Calculated properties

Formula	Symmetry	Method	Absorption cross section per unit volume of a small sphere in water from 400 to 700 nm [μm²/μm³]	Absorption cross section per unit volume of a small sphere in water from 700 to 1350 nm [μm²/μm³]
Sr2IrSi	R3m	r²SCAN+rVV10	30	9.1